DFT-r2SCAN run on monoclinic SrBOF3 (P21/c) finished: electron polaron coupling constant α = 4.50, polaronic binding energy of a conduction electron = 221 meV, electron polaron mass = 1.7 mₑ, mean polar LO phonon energy = 46 meV
DFT-r2SCAN run on pyrite-type platinum diphosphide finished: electron polaron coupling constant α = 0.077, polaronic binding energy of a conduction electron = 3.1 meV, electron polaron mass = 0.27 mₑ, hole Fröhlich coupling constant = 0.073, binding energy E_pol of a hole polaron = 2.9 meV, polaronic hole mass = 0.23 mₑ
r2SCAN+rVV10 and r2SCAN run on monoclinic KPrSiS4 (P21) finished: electron polaron coupling constant α = 3.04, polaronic binding energy of a conduction electron = 87 meV, electron polaron mass = 2.3 mₑ, mean polar LO phonon energy = 28 meV
r2SCAN+rVV10 and r2SCAN run on rock-salt strontium selenide (Fm-3m) finished: electron polaron coupling constant α = 1.71, polaronic binding energy of a conduction electron = 45 meV, electron polaron mass = 0.56 mₑ, hole Fröhlich coupling constant = 2.16, binding energy E_pol of a hole polaron = 57 meV, polaronic hole mass = 1.2 mₑ